Calculated properties

Cd2Mg2Se3S (Pmm2); PET-OMat-S (machine-learned potential); unit-cell volume 173.5 Å³; number of formula units Z 1
RhIr7 (Fm-3m); BLYP; unit-cell volume 489.1 Å³; number of formula units Z 4
La4N2Se3 (C2/c); r2SCAN+SOC; unit-cell volume (Z = 4) 920.4 Å³
GaS (P2/m); HSE06+D3; unit-cell volume 338.7 Å³; number of atoms in the cell 16; volume per atom 21.17 Å³
Sn4GeS5Se5 (Cm); r2SCAN+D3(BJ); unit-cell volume 718.9 Å³; number of formula units Z 2
CdZr8Sc (P2_1/m); r2SCAN; unit-cell volume 462.4 Å³; number of formula units Z 2; volume per atom 23.12 Å³
AlIn5N3As3 (P3m1); HSE06; unit-cell volume 245.7 Å³; number of formula units Z 1
Sc2GaSiSe4 (P-3m1); HSE06; unit-cell volume 413.1 Å³; number of formula units Z 2
ZnMn2MgGe2 (P4mm); r2SCAN; unit-cell volume 99.90 Å³; number of formula units Z 1
TeSe (P1); r2SCAN+D3(BJ); unit-cell volume 180.8 Å³; number of formula units Z 3
SnZrH4 (R-3m); PBE; unit-cell volume (hexagonal axes, 18 atoms) 175.0 Å³
NiFeB2 (Amm2); PET-OMat-S (machine-learned potential); unit-cell volume 63.60 Å³; number of atoms in the cell 8
ReMo2S6 (P3m1); PBE+D3(BJ); unit-cell volume (9 atoms) 154.3 Å³
EuLiPS4 (I4_1/acd); r2SCAN; unit-cell volume 2613 Å³; number of atoms in the cell 112
CaF2 (Fm-3m); PET-OMAD-S (machine-learned potential); unit-cell volume (Z = 4) 159.1 Å³
Mn6TmGe6 (P6/mmm); r2SCAN; unit-cell volume 187.3 Å³; number of atoms in the cell 13